First-principles data

formula, symmetry, functional, result
monoclinic lanthanum scandium chromium sulfide (La₂ScCrS₆), "P2₁/c, monoclinic", r²SCAN, average La vibrational frequency ωav 102 cm-1; average Sc vibrational frequency ωav 214 cm-1; average Cr vibrational frequency ωav 217 cm-1; average S vibrational frequency ωav 230 cm-1
Na2MoBr6, R-3, r2SCAN+U+rVV10, average Na vibrational frequency ωav 147 cm-1; average Mo vibrational frequency ωav 176 cm-1; average Br vibrational frequency ωav 106 cm-1
orthorhombic Dy1 I1 S1, "Pmmn, orthorhombic", r2SCAN+rVV10, average Dy vibrational frequency ωav 107 cm-1; average S vibrational frequency ωav 241 cm-1; average I vibrational frequency ωav 76 cm-1
monoclinic gadolinium hafnium oxide (Gd₂Hf₂O₇), "C2/m, monoclinic", r²SCAN, average Gd vibrational frequency ωav 142 cm-1; average Hf vibrational frequency ωav 174 cm-1; average O vibrational frequency ωav 412 cm-1
cubic cobalt iron sulfide (Co₅FeS₈), "F4̄3m, cubic", r²SCAN, ⟨ωph⟩ 269 cm-1; Debye characteristic temperature from the first moment of the phonon spectrum 516 K; largest gap in the phonon spectrum 0 cm-1; zero-point energy 50.0 meV/atom; isochoric specific heat capacity (298 K) 0.496 J/g·K
monoclinic lithium niobium oxide (LiNb₃O₈), "Cm, monoclinic", r²SCAN, average Li vibrational frequency ωav 321 cm-1; average Nb vibrational frequency ωav 252 cm-1; average O vibrational frequency ωav 424 cm-1
Mg3SiO4F2, Pnma, r²SCAN, average Mg vibrational frequency ωav 333 cm-1; average Si vibrational frequency ωav 603 cm-1; average O vibrational frequency ωav 513 cm-1; average F vibrational frequency ωav 304 cm-1
triclinic lithium nickel tungsten oxide (Li₂NiW₂O₈), "P1̄, triclinic", r2SCAN+U, average Li vibrational frequency ωav 363 cm-1; average Ni vibrational frequency ωav 210 cm-1; average W vibrational frequency ωav 199 cm-1; average O vibrational frequency ωav 482 cm-1